| Formula | Symmetry | Theory | Result |
|---|---|---|---|
| Cl3 I4 P1 | P2₁/m, monoclinic | r²SCAN+D4 | cell volume V (Z = 2) 707.2 Å³ |
| ordered PbS₀.₂Se₀.₂Te₀.₆ | I4mm, tetragonal | PET-MAD-S 1.6 (machine-learned potential) | volume of the conventional unit cell 649.6 Å³; number of atoms in the cell 20; volume per atom 32.48 Å³ |
| Pb1 Ru1 Sn1 | Ima2, orthorhombic | r²SCAN+rVV10 | conventional cell volume 244.7 Å³; number of atoms in the cell 12; volume per atom 20.39 Å³ |
| Ca1 Pb4 Se3 Te2 | Cm, monoclinic | HSE06 | unit cell volume 621.2 Å³; number of atoms in the cell 20 |
| Ba2 S3 Se1 V1 | P2₁, monoclinic | r²SCAN | unit cell volume (14 atoms) 397.1 Å³ |
| ordered In₀.₅Ga₀.₅AlO₃ | R3, rhombohedral | PBE | unit-cell volume (hexagonal axes, 30 atoms) 300.3 Å³ |
| Ta2V3N5 | P-6m2 | HSE06 | unit-cell volume (10 atoms) 93.20 Å³ |
| HfIr2Cu | P4/mmm | LDA | unit cell volume 57.25 Å³; number of atoms in the cell 4 |